Computed values

crystal, symmetry, functional, site-resolved magnetic moment (Nb) [μ_B]
monoclinic NbInCsCl6, No. 15, r2SCAN+rVV10, 0.63